Calculations on Sr3SiO5 [#215] with AM05 yield a hole mass (harmonic mean over directions) of 1.311 m_e.
Calculations on a CaCoO2(0 1 0) slab [#63] with DFT-r2SCAN yield a surface energy of 0.96 J/m².
With DFT-r2SCAN, we obtain for Y3CoGa3 [#12] a magnetic moment of 0.00 μB per atom.
With DFT (LDA), we obtain for a sheet of SnAt2 (two layers, turned 180°, At over At) a binding energy of the two layers of 0.072 J/m².
Calculations on La3Re2O10 [C2/m] with DFT-r2SCAN yield a vibrational free energy (50 K) of 62 meV/atom, a vibrational free energy (100 K) of 60 meV/atom, a vibrational free energy (200 K) of 49 meV/atom, a vibrational free energy (298 K) of 31 meV/atom, a vibrational free energy (600 K) of -63 meV/atom and a vibrational free energy (1000 K) of -243 meV/atom.
Calculations on magnesium at the copper position in BiCuW2O8 [#2] with r2SCAN with HSE06 band edges (remark: further charges may be stable) yield an emission width at 300 K (hole capture at charge 0) of 0.55 eV.
With DFT-r2SCAN, we obtain for Ga3SiCN3 [Pm] a mean on site force constant (Ga) of 295 N/m, a mean on site force constant (Si) of 457 N/m, a mean on site force constant (C) of 367 N/m and a mean on site force constant (N) of 328 N/m.
With r2SCAN+rVV10 with HSE06 band edges, we obtain for a selenium-on-antimony antisite in Sb2TeSe2 [#160] (Wyckoff position 3a at (0, 0, 0), chemical potentials most favourable to the defect) a formation energy with Fermi level in mid gap of 1.09 eV.
With DFT-r2SCAN, we obtain for PdCu5Ga2 [#55] a density of 9.29 g/cm³, an energy above competing phases of 34 meV/atom, a cohesive energy of 3.84 eV/atom and a states at Fermi level of 0.32 per eV per atom.
With r2SCAN with HSE06 band edges, we obtain for a scandium-on-gold antisite in MgAgAs-type ScAuSn (at the chemical potential limit most favorable to the defect) (remark: further charges may be stable) a formation energy with Fermi level in mid gap of 3.62 eV.
Calculations on Ni3AuO [Pm-3m] with r2SCAN+rVV10 yield a volume of 11.2 Å³ per atom.
With r2SCAN+U, we obtain for Ni3Se4O10Cl2 [#12] an electrons per atom (filled shells, Ni 3d) of 8.2, a band centre from the valence band top (filled shells, Ni 3d) of -2.82 eV, an electrons per atom (filled shells, Se 4p) of 2.1, a band centre from the valence band top (filled shells, Se 4p) of -5.04 eV, an electrons per atom (filled shells, Cl 3p) of 5.6 and a band centre from the valence band top (filled shells, Cl 3p) of -2.34 eV.
Calculations on ScSiGe [Cmcm] with DFT-r2SCAN (remark: doubtful) yield a density of states within about 0.2 eV of the Fermi level of 0.347 states/eV per atom.
With DFT-r2SCAN, we obtain for Sc3SnO [P4/mbm] a mean linear thermal expansion (100 K) of 5.5 ppm/K, a mean linear thermal expansion (200 K) of 9.2 ppm/K, a mean linear thermal expansion (400 K) of 11.0 ppm/K, a mean linear thermal expansion (500 K) of 11.3 ppm/K and a mean linear thermal expansion (700 K) of 11.5 ppm/K.
Calculations on Ag7ZnF12 [#148] with DFT-r2SCAN yield a calculated whole band gap of the insulating spin of 2.16 eV.
Calculations on LiInSSe [#24] (uniaxial strain ∥ [100]: -1.5%) with DFT-r2SCAN yield a lowest optical phonon at the zone centre (negative if imaginary) of 76.00 cm⁻¹, a mean electronic relative permittivity of 5.026 and a long-wavelength refractive index (mean over directions) of 2.242.
With DFT-r2SCAN, we obtain for Ba8RhAu2Sn [#10] a formation energy of -0.46 eV per atom.
Calculations on BaTe3 [#113] with r2SCANh yield a calculated band gap of 1.61 eV.
Calculations on Ba4YPt3O12 [#12] with DFT-r2SCAN yield a bulk modulus of 110 GPa.
With r2SCAN+rVV10, we obtain for ML GeSe on a Pt3Sn(111) electrode (remark: the sheet didn't stay whole) a unrelaxed work of separation of 1.924 J/m², a spacing of 2.588 Å, a work function of the contact of 5.245 eV and a change of vacuum level on adding the sheet of -0.464 eV.
With DFT-r2SCAN, we obtain for Ca4ZnIn3 [#123] a reflectance (450 nm) of 58 %, a reflectance (550 nm) of 55 %, a reflectance (633 nm) of 61 % and a reflectance (650 nm) of 62 %.
Calculations on Sr4MnF10 [I4/m] with r2SCAN+U shifted to the HSE06 gap yield an onset of direct absorption at 1 per μm of 8.36 eV, a calculated onset above band gap of 1.72 eV, an onset of direct absorption at 10 per μm of 8.83 eV, a direct absorption at 589 nm of 0.00 per μm and an efficiency of an ideal solar cell 0.5 μm thick by direct absorption of 0.0 %.
With DFT-r2SCAN, we obtain for Zr7In3N2 [#65] a shear modulus of 53.8 GPa, a Young's modulus of 142 GPa, a Poisson ratio of 0.32, a density of 7.33 g/cm³, a hydrostatic bulk modulus of 128 GPa and a universal anisotropy index of 0.63.
Calculations on Ni7Si2Sb [I4/mmm] with DFT-r2SCAN yield a states at the Fermi level per eV per atom of its element (Ni 3d) of 0.47, a states at the Fermi level per eV per atom of its element (Si 3p) of 0.27, a states at the Fermi level per eV per atom of its element (Sb 5s) of 0.043 and a states at the Fermi level per eV per atom of its element (Sb 5p) of 0.42.